Ni₄Cd₂Si₇ (C2/m, No. 12); DFT-PBE; net magnetic moment per f.u.: 0.00 μB
Lu3InO6 (C2/m); DFT-HSE06; net magnetic moment per f.u.: 0.00 μB
CoPd₅ (P6̄2m, No. 189); DFT-PBEsol; net magnetic moment per f.u.: 3.91 μB
BaCdS₂ (R3̄m, No. 166); HSE06+D3; net magnetic moment per f.u.: 0.00 μB
Sr₂Mn(OH)₆ (P2₁/c, No. 14); r2SCAN+U; net magnetic moment per f.u.: 0.00 μB
Tl₂CuSnS₄ (I4̄, No. 82); r2SCAN+rVV10; net magnetic moment per f.u.: 0.00 μB
ScNi2 (Fd-3m); PBE0; net magnetic moment per f.u.: 0.00 μB
Ir₂CoPtAl₄ (Cmmm, No. 65); r2SCAN+rVV10 (remark: another spin order may be lower); net magnetic moment per f.u.: 1.21 μB
Ba₄Mg₂B₃C₉O₁₅N₉ (P1, No. 1); DFT-HSE06; net magnetic moment per f.u.: 0.00 μB
La₂Ni₃MnSi₄ (P4̄m2, No. 115); DFT-r2SCAN (remark: another spin order may be lower); net magnetic moment per f.u.: 3.23 μB
Sn₂SbS₂I₃ (Cmc2₁, No. 36); r2SCAN+rVV10; net magnetic moment per f.u.: 0.00 μB
Be₁₃Sb (Fm3̄c, No. 226); r2SCAN+rVV10; net magnetic moment per f.u.: 0.00 μB
C₁₁H₉O₁₀ (P3̄, No. 147); PBE0; net magnetic moment per f.u.: 0.00 μB
Mg3HfTiMnN6 (C2); PBEsol+SOC (remark: another spin order may be lower); net magnetic moment per f.u.: 3.00 μB
RbPtH (Cmcm, No. 63); DFT-r2SCAN; net magnetic moment per f.u.: 0.00 μB
Nb8Mn3Fe5 (Pm-3m); BLYP (remark: another spin order may be lower); net magnetic moment per f.u.: 5.10 μB
bismuth platinate pyrochlore; r2SCANh; net magnetic moment per f.u.: 0.00 μB
CdMnTe2 (Cm); RPBE; net magnetic moment per f.u.: 0.00 μB
Mn₃Fe₂Ni₂ (Imm2, No. 44); DFT-HSE06 (remark: another spin order may be lower); net magnetic moment per f.u.: 18.24 μB
Sc₃Ni₈Sb (R3m, No. 160); DFT-r2SCAN; net magnetic moment per f.u.: 0.00 μB
LaWO3 (Pnma); DFT-HSE06; net magnetic moment per f.u.: 0.00 μB
Co₂Cu (P3̄m1, No. 164); DFT (LDA) (remark: other calculations of this phase find no net moment); net magnetic moment per f.u.: 3.07 μB
MoPO5 (P4/n); vdW-DF-cx; net magnetic moment per f.u.: 1.00 μB
TiPd₃Si₃ (C2/c, No. 15); DFT-r2SCAN; net magnetic moment per f.u.: 0.00 μB